Crystal & Symmetry & Method & Absorption cross section per unit volume of a small sphere in water from 400 to 700 nm [μm²/μm³] & Absorption cross section per unit volume of a small sphere in water from 700 to 1350 nm [μm²/μm³] \\
\hline
La6GeSe3S2 & C2/m & r2SCAN+rVV10 & 22 & 20 \\
CoCuZnGa & P4mm & DFT-r2SCAN & 17 & 5.7 \\
SrPdIn & Pbcm & DFT-r2SCAN & 29 & 4.8 \\
Mg6AuGa2 & Immm & DFT-r2SCAN & 19 & 3.4 \\
Ag$_{2}$ScZr$_{2}$S$_{6}$ & P$\bar{3}$1m & DFT-r2SCAN & 8.7 & 1.9 \\
Ta$_{3}$Ni$_{4}$ & I4/mmm & DFT-r2SCAN & 8.2 & 4.3 \\
Na$_{4}$Pb & I4/m & DFT-r2SCAN & 23 & 5.3 \\
BaIn$_{2}$Bi & Cmcm & r2SCAN+rVV10 & 16 & 7.9 \\
Sr$_{3}$Pd$_{4}$Bi$_{2}$ & C2/m & r2SCAN+rVV10 & 21 & 5.1 \\
LaScSi3 & Cmcm & DFT-r2SCAN & 17 & 4.9 \\
Sr$_{3}$Ni$_{2}$Cu$_{4}$P$_{6}$ & Immm & DFT-r2SCAN & 23 & 10 \\
Sc$_{3}$Ni$_{7}$Cu$_{2}$ & R$\bar{3}$m & DFT-r2SCAN & 17 & 3.7 \\
Ca$_{4}$PtIn & C2/c & DFT-r2SCAN & 40 & 6.4 \\
LaMgZr2 & P4mm & DFT-r2SCAN & 16 & 3.8 \\
Nb$_{2}$VRu & P4/mmm & DFT-r2SCAN & 9.7 & 3.2 \\
MgOs3B4 & Cmcm & DFT-r2SCAN & 8.2 & 5.9 \\
La$_{2}$RhIr$_{4}$Ge$_{3}$ & P$\bar{4}$m2 & DFT-r2SCAN & 15 & 4.5 \\
MgMo$_{6}$S$_{8}$ & R$\bar{3}$ & DFT-r2SCAN & 9.0 & 1.8 \\
Y4COS2 & P2/m & DFT-r2SCAN & 24 & 19 \\
LaAu$_{2}$In$_{2}$ & P4/nmm & DFT-r2SCAN & 21 & 6.1 \\
Ba2Pd6CuGe & C2/m & DFT-r2SCAN & 17 & 5.3 \\
Ca$_{2}$Cu$_{6}$Sb$_{5}$ & I4/mmm & DFT-r2SCAN & 12 & 5.5 \\
SrTi$_{8}$S$_{16}$ & P$\bar{3}$m1 & r2SCAN+rVV10 & 16 & 3.9 \\
CuIn & Cmcm & DFT-r2SCAN & 11 & 2.3 \\